Simulation summary

Task: estimate the PBEsol+DMFT result for AgNiO2(001) surface (C2/c, no. 15) (film 9.9 angstroms in thickness).
Answer: largest lasting moment of a d shell in the paramagnet 1.165 μB and largest instantaneous moment of a d shell 1.541 μB